Simulation summary

orthorhombic MnMgSi (Pnma, No. 62) by r2SCAN → largest atomic moment 3.41 μB, magnetisation 0.00 T, size of the spin polarisation at Fermi level 0.00 %, lead of parallel spins over the best other order -120 meV per magnetic atom
orthorhombic ZnLa₃O₆ (Cmc2₁, No. 36) by r2SCAN → largest atomic moment 0.46 μB, magnetisation 0.07 T, size of the spin polarisation at Fermi level 96 %, lead of parallel spins over the best other order 4 meV per magnetic atom